Calculated properties

crystal; symmetry; theory; result
cubic Mn3Cr2Ge3O12; Ia-3d; r²SCAN+U; conventional cell volume (160 atoms) 1749 Å³
monoclinic zinc metastannate; C2/m; MACE-MPA-0 (machine-learned potential); conventional cell volume (Z = 4) 264.7 Å³
monoclinic Mg3Gd2Co2; C2/m; PBEsol; "conventional cell volume 283.8 Å³; number of formula units Z 2; volume per atom 20.27 Å³"
Ba2PbWO6; C2/m; HSE06; "conventional cell volume (20 atoms) 322.0 Å³; volume per atom 16.10 Å³"
orthorhombic Au2GeS3; Imm2; PBEsol; conventional cell volume (12 atoms) 259.6 Å³
cubic gadolinium monosulfide; Fm-3m; PBEsol; conventional cell volume (8 atoms) 168.3 Å³
hexagonal rubidium telluride; P6_3/mmc; PET-OMat-S (machine-learned potential); "conventional cell volume (6 atoms) 265.6 Å³; volume per atom 44.27 Å³"
La4SnPS2; P2/m; r²SCAN+rVV10; "conventional cell volume 227.7 Å³; number of atoms in the cell 8; volume per atom 28.46 Å³"